Computed values

[LDA (VWN)] CoPt3Al2 in P4mm, #99 (remark: doubtful): spin polarization P close to the Fermi level = -27.91 %, highest spin magnetic moment among all atomic sites = 0.424 μ_B